First-principles data

Formula  Symmetry  Method  Unit cell volume (8 atoms) [Å³]
Mn₂GaGe  I4/mmm  DFT-r2SCAN  118.0